Bi4Te2S (R-3m); r2SCAN+D4, with independent particles; film's extinction coefficient k at 193 nm 1.25; film's refractive index n at 193 nm 0.79
Hf4Co (Cmcm, orthorhombic); r2SCAN, with independent particles; film's extinction coefficient k at 193 nm 2.10; film's refractive index n at 193 nm 1.48
GdRuGa3 (Pm-3m, cubic); r2SCAN+rVV10, with independent particles; film's extinction coefficient k at 193 nm 2.36; film's refractive index n at 193 nm 1.52
TbPtIn (P-62m, hexagonal); r2SCAN, with independent particles; film's extinction coefficient k at 193 nm 1.83; film's refractive index n at 193 nm 1.27
Ta5Nb5Mo2 (P4/mmm, tetragonal); r2SCAN, with independent particles; film's extinction coefficient k at 193 nm 3.10; film's refractive index n at 193 nm 1.09; thickness for an optical density of 3 at 193 nm 35 nm
SiSeS (I-42d, tetragonal); r2SCAN with the gap of HSE06, with independent particles; film's extinction coefficient k at 193 nm 1.00; film's refractive index n at 193 nm 2.12
GaSb3O6 (P2_1/c, monoclinic); r2SCAN+rVV10 with the gap of HSE06, with independent particles; film's extinction coefficient k at 193 nm 1.12; film's refractive index n at 193 nm 2.34
Er2NiGe (P2_1/m, monoclinic); r2SCAN, with independent particles; film's extinction coefficient k at 193 nm 2.05; film's refractive index n at 193 nm 1.76; thickness for an optical density of 3 at 193 nm 52 nm